Simulation summary

Task: estimate the DFT (r2SCAN) result for Ca2Pt3ZnSn4 (space group P-4m2).
Answer: DOS(EF) (with SOC) 0.43 per eV per atom

Q: What does DFT (r2SCAN) give for Sr3LaAl3TaO12 (space group Amm2)?
A: The DOS(EF) (with SOC) is 0.26 per eV per atom.